DFT results

r2SCAN+rVV10 predicts that P63/mmc Co(0001) on F-43m CdSe(110) (remark: this method failed a lab check: work of separation) has a work of separation of 1.45 J/m².